Simulation summary

antimony(0001) (R-3m)/nickel monosilicide (111) (Pnma) interface by r2SCAN+rVV10 => interfacial work of separation 1.51 J m⁻², minimum interfacial distance 2.39 Å, Φ(Sb) − Φ(NiSi) -0.129 eV
niobium nitride (100) (Fm-3m)/gallium(III) selenide (010) (Cc) interface by r2SCAN+rVV10 (remark: this method failed a lab check: work of separation) => interfacial work of separation 1.07 J m⁻²
iridium(001) coating on ZrO2-terminated barium zirconate (001) by r2SCAN+rVV10 (remark: this method failed a lab check: a work of adhesion's change between two substrates) => interfacial work of separation 1.88 J m⁻², work of adhesion (limited to the metal's work of cohesion) 1.88 J m⁻², contact angle (CA) 118 °
silver chloride (100) (Fm-3m)/germanium telluride (100) (Fm-3m) interface by r2SCAN+rVV10 => interfacial work of separation 0.49 J m⁻², minimum interfacial distance 2.89 Å, potential step due to the interface dipole 0.46 eV
Ta2Se(001) (P4/nmm)/silver(100) (Fm-3m) interface by r2SCAN+rVV10 => interfacial work of separation 0.926 J m⁻², minimum interfacial distance 2.69 Å, Φ(Ta2Se) − Φ(Ag) -0.536 eV
F-43m InP(100) on R3m GeTe(11-20) by r2SCAN+rVV10 => interfacial work of separation 0.950 J m⁻², minimum interfacial distance 2.35 Å, potential step due to the interface dipole -0.431 eV
Ti5Al2C3(0001) (R-3m)/zirconia(001) (P4_2/nmc) interface by r2SCAN+rVV10 (remark: this method failed a lab check: work of separation) => interfacial work of separation 3.28 J m⁻²
ThIr5(10-10) (P6/mmm)/cadmium cyanamide (01-12) (R-3m) interface by r2SCAN+rVV10 (remark: this method failed a lab check: work of separation) => interfacial work of separation 1.89 J m⁻²
TmAu(100) (Pm-3m)/nickel chloride (0001) (R-3m) interface by r2SCAN+rVV10 (remark: this method failed a lab check: work of separation) => interfacial work of separation 1.60 J m⁻²
zinc telluride (100) (F-43m)/Ba4Sb2O(001) (I4/mmm) interface by r2SCAN+rVV10 => interfacial work of separation 0.786 J m⁻², minimum interfacial distance 2.59 Å, potential step due to the interface dipole 1.19 eV
tantalum(110) (Im-3m)/thallium monoselenide (110) (I4/mcm) interface by r2SCAN+rVV10 (remark: this method failed a lab check: work of separation) => interfacial work of separation 2.15 J m⁻²
Pm-3m ScAl3(111) on P21 HfZrO4(102) [ferroelectric hafnia (210)] by r2SCAN+rVV10 (remark: this method failed a lab check: work of separation) => interfacial work of separation 1.35 J m⁻²